Simulation summary

According to DFT (PBE), HfNI (space group R-3m) has a cell volume (hexagonal axes) of 417.4 Å³ and a number of formula units Z of 6.

According to Stillinger-Weber (force field), Hg2SSe (space group R3m) has a cell volume (hexagonal axes) of 318.8 Å³ and a number of formula units Z of 3.

At the HISS level, Mg3ZrSc2Pd6 (space group Immm) shows a cell volume of 411.3 Å³, a number of formula units Z of 2 and a volume per atom of 17.14 Å³.

At the BLYP level, RbCd2AsSe (space group I-4m2) shows a cell volume of 376.4 Å³ and a number of atoms in the cell of 10.

At the r2SCAN meta-GGA level, Al3GaLi4Pt4Ti4 (space group I4mm) shows a cell volume of 481.9 Å³ and a number of formula units Z of 2.

According to DFT (PBEsol), Si (space group C2/m) has a cell volume of 333.3 Å³ and a number of atoms in the cell of 16.

According to r2SCAN meta-GGA, GeMn6Pt (space group I422) has a cell volume (Z = 2) of 231.0 Å³.

According to CHGNet 0.3.0 (machine-learned potential), Co2O4Ru (space group Imma) has a cell volume (28 atoms) of 293.5 Å³ and a volume per atom of 10.48 Å³.

According to DFT-LDA, CdI2-type HfSe2 has a cell volume of 69.41 Å³ and a number of formula units Z of 1.

At the SCAN level, alamosite (O3PbSi) shows a cell volume (60 atoms) of 886.2 Å³.

At the DFT-LDA level, Hg3SeTe2 (space group I-4m2) shows a cell volume (12 atoms) of 369.4 Å³.

According to PET-OMat-S+D3(BJ) (machine-learned potential), Hg4Te5Zn (space group Imm2) has a cell volume (20 atoms) of 673.2 Å³.